Q: What does r²SCAN+rVV10 give for Tc2La2Br (P63/mmc, No. 194)?
A: The Tc–Tc nearest-neighbor distance is 2.47 Å, the nearest-neighbour La–Tc distance is 2.97 Å and the nearest-neighbour La–Br distance is 3.35 Å.

Task: estimate the r²SCAN+rVV10 result for La2CaTe4 (Cmcm, No. 63).
Answer: nearest-neighbour Ca–Te distance 3.14 Å and nearest-neighbour La–Te distance 3.15 Å

Task: estimate the r²SCAN result for Ba2Zn3GaAl4 (P-4m2).
Answer: nearest-neighbour Ga–Al distance 2.66 Å, nearest-neighbour Zn–Al distance 2.66 Å and nearest-neighbour Ba–Al distance 3.43 Å

Q: What does r²SCAN give for Rh5NiMg6 (Immm, No. 71)?
A: The nearest-neighbour Mg–Rh distance is 2.64 Å and the nearest-neighbour Mg–Ni distance is 2.67 Å.

Q: What does r²SCAN give for Pb4KCs3 (Cmcm, No. 63)?
A: The Pb–Pb nearest-neighbor distance is 3.07 Å, the nearest-neighbour K–Pb distance is 3.54 Å and the nearest-neighbour Cs–Pb distance is 3.87 Å.

Task: estimate the r²SCAN result for Al2Rh2La (P4/nmm, No. 129).
Answer: nearest-neighbour Rh–Al distance 2.46 Å and nearest-neighbour La–Rh distance 3.25 Å

Task: estimate the r²SCAN result for RuLa3Ba (Amm2, No. 38).
Answer: nearest-neighbour La–Ru distance 2.52 Å, nearest-neighbour Ba–Ru distance 3.30 Å and nearest-neighbour Ba–La distance 3.93 Å

Q: What does r²SCAN give for Ru2ZrSn (Fm-3m)?
A: The nearest-neighbour Ru–Sn distance is 2.79 Å and the nearest-neighbour Ru–Zr distance is 2.79 Å.

Q: What does r²SCAN+rVV10 give for LaNaRb2Cl6 (P21/c, No. 14)?
A: The nearest-neighbour Na–Cl distance is 2.74 Å, the nearest-neighbour La–Cl distance is 2.77 Å and the nearest-neighbour Rb–Cl distance is 3.28 Å.

Task: estimate the r²SCAN+rVV10 result for K6OI2Cl2 (C2/m).
Answer: nearest-neighbour K–O distance 2.60 Å, nearest-neighbour K–Cl distance 3.09 Å and nearest-neighbour K–I distance 3.46 Å

Q: What does r²SCAN give for Fe10HfLa (Pmmm, No. 47)?
A: The Fe–Fe nearest-neighbor distance is 2.43 Å, the nearest-neighbour Hf–Fe distance is 2.83 Å and the nearest-neighbour La–Fe distance is 2.95 Å.

Q: What does r²SCAN+rVV10 give for Y4Te3 (I-43d, No. 220)?
A: The nearest-neighbour Y–Te distance is 3.04 Å.

Task: estimate the r²SCAN result for GaCu2Ni5 (I4/mmm, No. 139).
Answer: nearest-neighbour Ni–Ga distance 2.47 Å, Ni–Ni nearest-neighbor distance 2.47 Å and nearest-neighbour Ni–Cu distance 2.48 Å

Q: What does r²SCAN give for ErLi3As2 (P-3m1, No. 164)?
A: The nearest-neighbour Li–As distance is 2.52 Å, the Li–Li nearest-neighbor distance is 2.62 Å and the nearest-neighbour Er–As distance is 2.94 Å.

Task: estimate the r²SCAN result for Ti3CaSr2O9 (Fmm2, No. 42).
Answer: nearest-neighbour Ti–O distance 1.91 Å, nearest-neighbour Ca–O distance 2.44 Å and nearest-neighbour Sr–O distance 2.54 Å

Task: estimate the r²SCAN result for V2S3 (C2/c).
Answer: nearest-neighbour V–S distance 2.34 Å

Task: estimate the r²SCAN+rVV10 result for Pu2Br2Cl3 (C2/m, No. 12).
Answer: nearest-neighbour Pu–Cl distance 2.87 Å and nearest-neighbour Pu–Br distance 3.11 Å

Task: estimate the r²SCAN result for Sn4InZn3Sr2 (P-4m2, No. 115).
Answer: nearest-neighbour Zn–Sn distance 2.62 Å, nearest-neighbour In–Sn distance 2.87 Å and nearest-neighbour Sr–Sn distance 3.62 Å

Q: What does r²SCAN give for In5Co2Zr2Hf2 (P2/m, No. 10)?
A: The Co–Co nearest-neighbor distance is 2.60 Å, the nearest-neighbour Zr–Co distance is 2.61 Å, the nearest-neighbour Hf–Co distance is 2.62 Å, the nearest-neighbour Co–In distance is 2.78 Å and the In–In nearest-neighbor distance is 2.96 Å.

Q: What does r²SCAN give for Ag2Zn7Al2 (C2/m)?
A: The Zn–Zn nearest-neighbor distance is 2.55 Å, the nearest-neighbour Ag–Zn distance is 2.57 Å and the nearest-neighbour Zn–Al distance is 2.62 Å.

Task: estimate the r²SCAN+U+rVV10 result for CdCu3Cl8 (C2/m, No. 12).
Answer: nearest-neighbour Cu–Cl distance 2.29 Å and nearest-neighbour Cd–Cl distance 2.53 Å

Q: What does r²SCAN give for Y8Se (P-62m, No. 189)?
A: The nearest-neighbour Y–Se distance is 3.00 Å and the Y–Y nearest-neighbor distance is 3.40 Å.

Q: What does r²SCAN give for CoBiS2 (R-3m, No. 166)?
A: The nearest-neighbour Co–S distance is 2.27 Å and the nearest-neighbour Bi–S distance is 2.83 Å.

Q: What does r²SCAN give for YHfNi2Al4 (Amm2)?
A: The nearest-neighbour Ni–Al distance is 2.42 Å, the nearest-neighbour Hf–Ni distance is 2.64 Å and the nearest-neighbour Y–Ni distance is 2.71 Å.

Task: estimate the r²SCAN result for AlZrPd2 (P4/mmm, No. 123).
Answer: nearest-neighbour Pd–Al distance 2.61 Å and nearest-neighbour Pd–Zr distance 2.96 Å

Q: What does r²SCAN+U give for Au2NiTlO6 (C2/c, No. 15)?
A: The nearest-neighbour Ni–O distance is 1.90 Å, the nearest-neighbour Au–O distance is 1.96 Å and the nearest-neighbour Tl–O distance is 2.25 Å.

Task: estimate the r²SCAN+rVV10 result for PuCsGeSe4 (P-1, No. 2).
Answer: nearest-neighbour Ge–Se distance 2.33 Å, nearest-neighbour Pu–Se distance 2.95 Å and nearest-neighbour Cs–Se distance 3.49 Å

Q: What does r²SCAN+rVV10 give for C15H17ClN2 (P-1, No. 2)?
A: The nearest-neighbour C–H distance is 1.08 Å, the nearest-neighbour C–N distance is 1.16 Å, the C–C nearest-neighbor distance is 1.38 Å and the nearest-neighbour C–Cl distance is 1.81 Å.

Q: What does r²SCAN give for V2CrIr9 (P4/mmm)?
A: The nearest-neighbour V–Ir distance is 2.67 Å, the nearest-neighbour Cr–Ir distance is 2.69 Å and the Ir–Ir nearest-neighbor distance is 2.69 Å.

Task: estimate the r²SCAN result for RhTi5S10 (P-1).
Answer: nearest-neighbour Ti–S distance 2.38 Å and nearest-neighbour Rh–S distance 2.41 Å

Q: What does r²SCAN give for PoO(SeO3) (Ima2)?
A: The nearest-neighbour Se–O distance is 1.69 Å and the nearest-neighbour Po–O distance is 2.07 Å.

Q: What does r²SCAN give for RuYbGe (P4/nmm, No. 129)?
A: The nearest-neighbour Ru–Ge distance is 2.50 Å and the nearest-neighbour Yb–Ru distance is 2.94 Å.